Calculated properties

CoTi<sub>3</sub> [#71] by r2SCAN+rVV10 -> cell volume V (8 atoms) 117.2 Å³
Y<sub>3</sub>ZrC<sub>2</sub>H<sub>4</sub> [#164] by r²SCAN -> cell volume V 129.3 Å³, number of atoms in the cell 10
Mo<sub>2</sub>TiN<sub>4</sub> [#60] by r²SCAN -> cell volume V 292.0 Å³, number of atoms in the cell 28
cubic antiperovskite Ca<sub>3</sub>GeO [#221] by LDA -> cell volume V 98.45 Å³, number of atoms in the cell 5, volume per atom 19.69 Å³
Ag<sub>2</sub>BaSi [#194] by PET-MAD-S 1.6 (machine-learned potential) -> cell volume V 204.2 Å³, number of formula units Z 2
GdB12 [Fm-3m] by r²SCAN -> cell volume V 423.3 Å³, number of formula units Z 4
MnPt<sub>6</sub>Cr [#123] by PET-OMat-S (machine-learned potential) -> cell volume V (Z = 1) 120.1 Å³
In<sub>4</sub>Pd<sub>4</sub>Co<sub>4</sub>Zr<sub>3</sub>Hf [#215] by r²SCAN -> cell volume V 270.0 Å³, number of atoms in the cell 16, volume per atom 16.88 Å³